DFT results

PBEsol+DMFT at 600 K with a fixed double counting, paramagnetic predicts that KCo4O8 (space group R3m) (double counting: fixed, kelvin: 600) has a DMFT spectral gap in the paramagnetic state of 0.0 eV, a mass enhancement m*/m from DFT+DMFT of 1.8, a DMFT Sommerfeld coefficient C_el/T per formula unit of 91.8 mJ/(mol K²), a largest dynamically screened local magnetic moment along a single axis in the paramagnetic phase (DMFT) of 0.6 Bohr magnetons and a largest instantaneous local magnetic moment along one axis from DMFT of 1.46 Bohr magnetons. DFT (r2SCAN) predicts that TiTl2F6 (space group P-3m1) has an average volume per atom of 16.1 Å^3/atom. DFT-PBE gives W3Ti (space group Cmmm) a theoretical band-gap energy of 0.00 eV. DFT (r2SCAN) gives TiKF5 (space group Ima2) a magnetic moment per atom of 0.00 Bohr magnetons per atom. hybrid DFT (HSE06) predicts that CaPbF4 (space group Fd-3m) has an ε_∞ of 2.59, a frequency of the lowest Γ-point optical mode of 44 cm⁻¹ and a top of the phonon spectrum at Γ with the LO–TO correction applied of 396 cm⁻¹. DFT (r2SCAN) predicts that AlPS4 (space group P-42c) has a volumetric mass density of 2.35 g/cc, an E_hull (compound itself excluded from the hull) of 29 meV per atom and an energy of cohesion of 3.80 eV/atom. DFT (r2SCAN) predicts that RuMnVGe (space group F-43m) has an average volume per atom of 12.5 Å^3/atom. r²SCAN+rVV10 predicts that Tl5Tm2Bi3Te10 (space group R-3m) (remark: 4f levels left out) has a theoretical band-gap energy of 0.66 eV. DFT (LDA) predicts that a two-dimensional structure of Janus SnSSe (2-layer slab) has a cleavage energy of 0.19 J/m². PBE+D3 gives a neutral Sn-on-Cd antisite defect (SnCd) in SnCdBaH2 (space group P3m1) (40-atom supercell, elemental reference states) (remark: doubtful: it includes the strain energy of another functional's geometry) a formation energy of 0.67 eV. DFT (r2SCAN) gives Hf2C (space group Fd-3m) a magnetic moment per atom of 0.00 Bohr magnetons per atom. DFT (r2SCAN) gives Li4Ag3Ge (space group Pmmn) a magnetic moment per atom of 0.00 Bohr magnetons per atom. DFT-PBE gives GdTaN2 (space group P63/mmc) a ΔE_f of -1.36 eV/atom. DFT (r2SCAN) gives Gd4Ba3O9 (space group R3) a magnetic moment per atom of 0.00 Bohr magnetons per atom. r²SCAN+rVV10 predicts that Au2BaSe2 (space group P41212) has a volumetric mass density of 7.95 g/cc, an E_hull (compound itself excluded from the hull) of 19 meV per atom and an energy of cohesion of 4.03 eV/atom. r²SCAN+rVV10 gives FeSeI (space group I212121) a largest local moment of 3.39 Bohr magnetons, a magnetic polarization J of 0.00 T and a FM stabilisation energy against the most favourable competing order of -484 meV per magnetic atom.